r2SCAN meta-GGA predicts that Sr4Pd3Pt (Pmm2, No. 25) has a bulk modulus K of 46 GPa.
r2SCAN meta-GGA predicts that Bi2SnO5 (Pnma) has an average QTAIM charge of Bi of 1.94 e, an average QTAIM charge of Sn of 2.58 e and an average QTAIM charge of O of -1.29 e.
DFT (PBEsol) predicts that PbGe4S2Te3 (Cm, No. 8) has a cell volume per atom of 24.7 Å3/atom.
r2SCAN meta-GGA gives Li2US4 (Imma, No. 74) an effective electron mass in the b direction of 2.9 m_e and an electron m* (∥ a) of 46 m_e.
r2SCAN meta-GGA gives ScNi2B2C (I4/mmm) an absolute value of eQV_zz/h at the nickel nucleus of 11.3 MHz, a highest-frequency Ni NQR line of 5.64 MHz, a B-site Vzz of -1.47 ×10²¹ V/m², a B quadrupolar asymmetry parameter ηQ of 0.00, an absolute value of eQV_zz/h at the boron nucleus of 1.45 MHz and a highest-frequency B NQR line of 0.723 MHz.
HSE06 + SOC predicts that electrons in InSe3 (P1, No. 1) has a maximum PF/τ at 300 K of 5.3 ×10¹⁰ W/(m K² s), a maximum PF/τ at 600 K of 14 ×10¹⁰ W/(m K² s) and a maximum PF/τ at 900 K of 23 ×10¹⁰ W/(m K² s).
r²SCAN+D3(BJ) gives Hg3As2Cl2 (P-1, No. 2) a cell volume per atom of 28.7 Å3/atom.
DFT (PBEsol) predicts that Bi3Sb2Te2 (C2/m) has a cell volume per atom of 33.9 Å3/atom.
r²SCAN+rVV10 gives CsCrP2O2Se5 (P1) an avg. spin mag. moment per Cr (own + induced) of 3 μ_B.
DFT-LDA gives VMo3N4 (P-6m2) (+3.6% shear strain between [0001] and [1-100]) a D(E) averaged from about 0.2 eV below to about 0.2 eV above EF of 0.374 states/eV per atom.
r²SCAN+U+rVV10 gives RbTlMoBr6 (P-31c, No. 163) an absolute value of the spin moment μS at the Tl site (SOC included) of 0.23 μ_B, an absolute value of the spin moment μS at the Mo site (SOC included) of 2.22 μ_B and a net spin moment with SOC of 2.00 μB per formula unit.
r²SCAN+rVV10 predicts that MgMoN2 (P63/mmc, No. 194) has an E_form of -1.13 eV/atom.